DFT results

MgPdAu6 [Fmmm] by r2SCAN meta-GGA => cell volume V 546.2 Å³, number of atoms in the cell 32